Calculated properties

Calculations on a (111)-oriented surface of fcc Fe (Fm-3m) (outermost layer Fe, subsurface Fe) with r²SCAN yield an on-site magnetic moment μ of the outermost Fe atoms of 3.04 μ_B.